Computed values

Q: What does r2SCAN+U give for V3WP6O24 (P1)?
A: The V_zz at the W nucleus is 3.43 ×10²¹ V/m² and the electric field gradient asymmetry η at the tungsten nucleus is 0.82.